Calculated properties

crystal, space group, functional, Re εr at 633 nm wavelength, imaginary part of the relative permittivity at 633 nm
YIrSi₂ (yttrium iridium silicide), Cmcm, r²SCAN, -2.9, 15
LaMg₂CuAu₄ intermetallic, R3̄m, r²SCAN, -17, 17
Y₂RhIr₃Ge₄ (yttrium rhodium iridium germanide), P4̄m2, r²SCAN, -2.2, 16
Co₃Si (cobalt silicide), Pmmn, r²SCAN, -8.5, 24